Computed values

Within r2SCAN+rVV10, TlBe<sub>2</sub>(BO<sub>3</sub>)F<sub>2</sub> (space group R32) is found to have a modulus of elasticity in shear of 39 GPa and an elastic modulus (E) of 97 GPa.
Ni2CuBe3 (space group P6/mmm) was studied in r²SCAN, where its modulus of elasticity in shear equals 87 GPa and its elastic modulus (E) equals 221 GPa.
the yttrium iron boride YFe<sub>4</sub>B<sub>12</sub> (space group Immm) was studied in r²SCAN, where its modulus of elasticity in shear equals 74 GPa and its elastic modulus (E) equals 182 GPa.
the zirconium antimonide Zr<sub>2</sub>Sb (space group I4/mmm) was studied in GGA-PBE, where its modulus of elasticity in shear equals 32 GPa and its elastic modulus (E) equals 86 GPa.